DFT results

Mn₃B₄ in Immm, #71
functional: DFT-r2SCAN
remark: metallic, and in good metals electrons carry most of the heat
κe at 300 K (Wiedemann–Franz, PBEsol): 22 W m⁻¹ K⁻¹
bulk-to-shear modulus ratio: 1.33
compressional wave velocity: 8.96 km s⁻¹
S-wave velocity VS: 5.49 km s⁻¹
average sound velocity: 6.06 km s⁻¹
Debye temperature: 897 K
minimum lattice thermal conductivity κ_min: 2.7 W m⁻¹ K⁻¹

HfZr₂Se₂Te₄ in P1, #1, Sb atom occupying a Te lattice site (site 1 of 4), 1 in 16
functional: rVV10
ΔE_sub: 1.25 eV

Mg₃La₄Ag in P4/mmm, #123
functional: DFT-HSE06
calculated electronic band gap: 0.00 eV

Cs₂LaAcO₄ in P2/m, #10
functional: DFT-HSE06
calculated electronic band gap: 3.68 eV

TiAgInSn in Pmmm
functional: PET-OMAD-S (machine-learned potential)
mean atomic volume: 19.0 Å³/atom

U₄V₂O₁₃(SeO₄)₄ in P1̄, #2
functional: r2SCAN+D4
bulk modulus: 25 GPa

MgAu₆Zn in P4/mmm, #123
functional: DFT-r2SCAN
mean atomic volume: 17.0 Å³/atom

α-CaF₂, defect pair of an O atom occupying a F lattice site and a F self-interstitial
functional: PBE0
remark: the host may rearrange around O_F(+1)
pair binding energy (positive = bound) for (O_F-Fᵢ)[0] formed from O_F[+1] + Fᵢ[−1]: 1.88 eV

Sr2AgAl in P21/m, (010) surface, 4.7 Å film
functional: r2SCAN+SOC
surface energy: 0.62 J m-2

Ca2RhNbO6 in P21/c
functional: r2SCAN+SOC
valence-band spin splitting: 0.00 meV
linear spin-splitting coefficient for holes: 0.00 eV Å
conduction band spin-splitting energy: 0.00 meV
conduction-band spin-splitting coefficient α: 0.00 eV Å

baddeleyite-type HfO₂, defect pair of an In atom occupying a Hf lattice site and a S atom occupying an O lattice site
functional: DFT-HSE06
remark: In_Hf–S_O(+7) may not be converged; the host may rearrange around In_Hf(+1); S_O(+8) may not be converged; a level of In_Hf–S_O may be missing
pair binding energy (positive = bound) for Fermi level at the host's own trapped hole's level: 1.24 eV

CaNiIr in Imma
functional: DFT-r2SCAN
density: 9.84 g cm⁻³